Calculated properties

Ni1 Sc1 Si1 (Pnma, #62) by PET-OMat, by thermodynamic integration → melting point by a universal potential 1867 K, heat of fusion by a universal potential 102.3 kJ/mol, change of volume on melting by a universal potential 8.3 %
Y4PtGa12 (Im-3m) by PET-MAD, by thermodynamic integration → melting point by a universal potential 1136 K, heat of fusion by a universal potential 301 kJ/mol, change of volume on melting by a universal potential 8.5 %